Calculated properties

With PET-MAD-S 1.6 (machine-learned potential), we obtain for Pd2AuZn in P4/mmm, no. 123 a cell volume V of 60.74 Å³ and a number of atoms in the cell of 4. Calculations on Pd4S in P-421c, no. 114 with r²SCAN yield a cell volume V (Z = 2) of 149.0 Å³. With MACE-MPA-0 (machine-learned potential), we obtain for CuAg7 in Fm-3m, no. 225 a cell volume V (32 atoms) of 556.2 Å³. Calculations on monoclinic Cu2SiS3 in Cc with GGA-PBEsol yield a cell volume V of 408.6 Å³ and a number of formula units Z of 4. With PBEsol+D3(BJ), we obtain for CsLi2P in R-3m a cell volume V (hexagonal axes, Z = 3) of 281.0 Å³ and a volume per atom of 23.42 Å³. Calculations on Na4AsI in I4/mmm, no. 139 with GGA-PBE yield a cell volume V (12 atoms) of 387.2 Å³. With GGA-PBE, we obtain for CuSe in P42/mmc, no. 131 a cell volume V (4 atoms) of 86.36 Å³ and a volume per atom of 21.59 Å³. Calculations on LaMo2Si2C in P4/mmm, no. 123 with r²SCAN yield a cell volume V (6 atoms) of 98.28 Å³. Calculations on FeRh3Al2 in P4/mmm, no. 123 with r²SCAN yield a cell volume V of 79.62 Å³ and a number of formula units Z of 1. Calculations on Hg2BeTe3 in I4/mmm with HSEsol yield a cell volume V (Z = 2) of 294.7 Å³. With rev-vdW-DF2, we obtain for As4S4TeSe in Imm2, no. 44 a cell volume V (20 atoms) of 537.1 Å³ and a volume per atom of 26.85 Å³. With GGA-PBEsol, we obtain for delafossite PdCoO2 in R-3m, no. 166 a cell volume V (hexagonal axes) of 120.8 Å³ and a number of atoms in the cell of 12. With MS-B86bl, we obtain for MgBiS2Br in C2/m a cell volume V (Z = 4) of 499.1 Å³. With r²SCAN, we obtain for Cu3B2P2O9(HPO4)(OH)2 in Cc, no. 9 a cell volume V of 1000 Å³ and a number of atoms in the cell of 104. Calculations on Ti2V2Si3Ge in Pm with MACE-MPA-0 (machine-learned potential) yield a cell volume V of 113.7 Å³ and a number of atoms in the cell of 8. Calculations on Zr4SiP in I422, no. 97 with r²SCAN yield a cell volume V (Z = 2) of 226.7 Å³. With r²SCAN, we obtain for Fe3GaSi2 in P6/mmm a cell volume V of 81.00 Å³ and a number of formula units Z of 1. Calculations on Ca4Au5Ge3 in Cm with r²SCAN yield a cell volume V (24 atoms) of 512.9 Å³ and a volume per atom of 21.37 Å³. With GGA-PBEsol, we obtain for RbAlPH in P63mc, no. 186 a cell volume V (Z = 2) of 170.6 Å³. With r²SCAN, we obtain for V7Pt in I4/mmm, no. 139 a cell volume V of 213.9 Å³ and a number of formula units Z of 2. With GGA-PBEsol, we obtain for rock-salt SnSe in Fm-3m a cell volume V of 209.9 Å³ and a number of formula units Z of 4. Calculations on B3AlP2Sb2 in P3m1 with HSE yield a cell volume V of 135.5 Å³ and a number of atoms in the cell of 8. Calculations on La2YInN in P4/mmm with r²SCAN yield a cell volume V of 128.0 Å³, a number of formula units Z of 1 and a volume per atom of 25.60 Å³. With GGA-PBE, we obtain for BaCaGa4P4 in P-3m1, no. 164 a cell volume V of 228.3 Å³ and a number of formula units Z of 1. Calculations on LaGa2 in P6/mmm with PET-OMat-S (machine-learned potential) yield a cell volume V (Z = 1) of 72.44 Å³. With r²SCAN, we obtain for Ag3VSe4 in I-43m, no. 217 a cell volume V of 339.7 Å³ and a number of atoms in the cell of 16. With GFN1-xTB (tight binding), we obtain for GeSi7 in P-4m2, no. 115 a cell volume V (8 atoms) of 178.0 Å³. With PET-OMat-S (machine-learned potential), we obtain for Ta8Pt in I4/mmm, no. 139 a cell volume V of 321.7 Å³ and a number of formula units Z of 2. Calculations on Ca2AuAl7 in P4mm, no. 99 with r²SCAN yield a cell volume V of 204.5 Å³, a number of formula units Z of 1 and a volume per atom of 20.45 Å³. With HSE, we obtain for Sr4SeS3 in Cmmm, no. 65 a cell volume V of 452.9 Å³ and a number of atoms in the cell of 16. Calculations on hexagonal GaTe with PBE+D3(BJ) yield a cell volume V (8 atoms) of 239.4 Å³. With r²SCAN, we obtain for Hf4Pt4Zn3Hg in P-1, no. 2 a cell volume V of 209.8 Å³ and a number of formula units Z of 1.